formula	space group	functional	remark	result
La₃Rh₄Si₄	Immm, no. 71	r²SCAN	-	volume of the conventional unit cell (22 atoms) 431.0 Å³
chalcopyrite CdSiAs2	I-42d	CHGNet 0.3.0 (machine-learned potential)	-	volume of the unit cell (Z = 4) 396.6 Å³
SiC	P-6m2	SevenNet-0 (machine-learned potential)	-	unit cell volume (Z = 1) 16.06 Å³
LiMgAlTeO6	R3	r²SCAN	-	conventional cell volume (hexagonal axes) 290.1 Å³; number of atoms in the cell 30
Cr₂Cu₂C	P4/mmm, no. 123	PET-OMat-S (machine-learned potential)	not the ground state	cell volume V 58.57 Å³; number of formula units Z 1; volume per atom 11.71 Å³
HfZr₂Ni₃Al₃	Amm2, no. 38	PET-OMat-S (machine-learned potential)	-	unit cell volume (18 atoms) 285.9 Å³
TlOBr	Pmmn, no. 59	r2SCAN+D3(BJ)	-	cell volume (Z = 2) 138.4 Å³
MgYAg₂Si₂	P3̄m1, no. 164	LDA	-	unit-cell volume 106.0 Å³; number of atoms in the cell 6; volume per atom 17.66 Å³